DFT results

[vdW-DF3-opt2] Ga2Ni4ZrLa [P-6m2]: volume of the unit cell (8 atoms) = 128.1 Å³
[r2SCAN+D4] C5H3O2N2Cl [P1]: unit cell volume (Z = 1) = 147.2 Å³
[BEEF-vdW] V5Nb [P-3m1]: unit cell volume (6 atoms) = 85.78 Å³, volume per atom = 14.30 Å³
[PBE+U] Co2BaAs2O8 [R-3]: unit cell volume (hexagonal axes, Z = 3) = 534.3 Å³
[DFT (r2SCAN)] Sr4TeSe3 [R-3m]: conventional cell volume (hexagonal axes) = 779.5 Å³, number of formula units Z = 3, volume per atom = 32.48 Å³
[DFT (r2SCAN)] KRb3Cs2F6 [C2/m]: unit cell volume = 562.8 Å³, number of atoms in the cell = 24
[DFT (PBE)] CsCl-type AuMg: volume of the conventional unit cell = 36.22 Å³, number of atoms in the cell = 2, volume per atom = 18.11 Å³
[DFT (PBEsol)] TiZrMn2O6 [R3]: cell volume (hexagonal axes) = 336.1 Å³, number of formula units Z = 3, volume per atom = 11.20 Å³
[r2SCAN+rVV10] Nb4Tl5Se8 [Pm]: unit cell volume = 419.4 Å³, number of formula units Z = 1
[HSE06+D3] InGeSe [P-3m1]: unit cell volume = 157.6 Å³, number of formula units Z = 2, volume per atom = 26.26 Å³
[DFT (PBEsol)] NaInO [P4/mmm]: unit-cell volume = 49.83 Å³, number of formula units Z = 1, volume per atom = 16.61 Å³
[vdW-DF2] BiSrK [P4/nmm]: volume of the conventional unit cell (6 atoms) = 288.4 Å³